First-principles data

LaInS2 (Pmma) by GGA-PBEsol → lowest optical phonon at the zone centre (negative if imaginary) -71.95 cm⁻¹
CaY2O4 (Pnma), (001) surface, ending in O over O and Ca, from the bulk band edges by HSE → surface electron affinity 1.5 eV
tetragonal Ti2MoIn (P4/mmm) by r²SCAN → bulk modulus 137 GPa
orthorhombic Sr2Rh4PtB4 (Fmmm) by r²SCAN → interband ε2 (3 eV) 9.4, interband ε2 (5 eV) 6.9